Computed values

formula & space group & system & functional & V/N [Å³/atom] \\
\hline
monoclinic Cd6S2SeTe3 & Cm, monoclinic & biaxially strained by +1% in the (001) plane & DFT-PBEsol & 30.1 \\
Ag2HgSn2Br6 & P-1 & - & r2SCAN+rVV10 & 29.0 \\
monoclinic RbPbAsO4 & P21/m, monoclinic & - & DFT (r2SCAN) & 19.5 \\
triclinic BaSrCeCrO6 & P1, triclinic & - & r2SCAN+U & 14.0 \\
monoclinic NbSb4 & C2/c, monoclinic & - & hybrid DFT (HSE06) & 27.6 \\
bromide of Millon's base (Hg2NBr) & - & - & DFT-PBEsol & 26.6 \\
trigonal Ca10(O2)(PO4)6 & P-3, trigonal & - & DFT (r2SCAN) & 12.3 \\
Ba3SrHf4O12 & Im-3m & - & DFT (r2SCAN) & 14.4 \\